Simulation summary

crystal, method, remark, result
MgF2(101) [P42/mnm]/IrF3(11-20) [R-3c] interface, r2SCAN+rVV10 with HSE06 band edges, -, valence offset (film less substrate) -4.00 eV; conduction offset (film less substrate) 2.41 eV
Bi2In4S9(001) [P21/m]/HgCdTe2(100) [P-4m2] [zincblende (110)] interface, r2SCAN+rVV10 with HSE06 band edges, -, valence offset (film less substrate) -1.26 eV
ZnSnP2(110) [I-42d]/BeTe(110) [F-43m] interface, r2SCAN+rVV10 with HSE06 band edges, -, valence offset (film less substrate) -0.0843 eV; conduction offset (film less substrate) -0.751 eV
ZnSnP2(110) [I-42d]/CuInSe2(110) [I-42d] interface, r2SCAN+rVV10 with HSE06 band edges, -, valence offset (film less substrate) -0.0879 eV; conduction offset (film less substrate) 0.888 eV
ZnSiAs2(110) [I-42d]/Ge(110) [Fd-3m] interface, r2SCAN+rVV10 with dielectric-dependent hybrid r2SCAN band edges, not checked against measurements, valence offset (film less substrate) -0.80 eV; conduction offset (film less substrate) 0.36 eV
"Immm Rb2PtS2(001) on P-3m1 La2O3(01-11), fit 3", r2SCAN+rVV10 with HSE06 band edges, -, valence offset (film less substrate) 2.40 eV; conduction offset (film less substrate) -0.465 eV
Ba2MgWO6(111) [Fm-3m]/SnSe2(0001) [P-3m1] interface, r2SCAN+rVV10 with HSE06 band edges, -, valence offset (film less substrate) 0.25 eV; conduction offset (film less substrate) 3.27 eV
P21/m HfSe3(001) on P-4m2 Si3Ge(112) [diamond structure (110)], r2SCAN+rVV10 with HSE06 band edges, -, valence offset (film less substrate) -0.386 eV; conduction offset (film less substrate) -0.384 eV
R-3m YOF(0001) on P63/mmc MoS2(0001), r2SCAN+rVV10 with HSE06 band edges, -, valence offset (film less substrate) -1.99 eV; conduction offset (film less substrate) 3.22 eV
P-3m1 Ge2As2Te5(0001) on Fmmm Cs2P3(111), r2SCAN+rVV10 with HSE06 band edges, -, valence offset (film less substrate) -0.23 eV; conduction offset (film less substrate) -1.17 eV
"RbSmS2(10-11) [R-3m]/SrCN2(01-12) [R-3m] interface, lattice match 2", r2SCAN+rVV10 with HSE06 band edges, 4f levels left out, valence offset (film less substrate) 0.000308 eV; conduction offset (film less substrate) -1.32 eV
Cu2S(102) [P43212]/InSe(0001) [R3m] interface, r2SCAN+rVV10 with HSE06 band edges, -, valence offset (film less substrate) 0.77 eV; conduction offset (film less substrate) 0.96 eV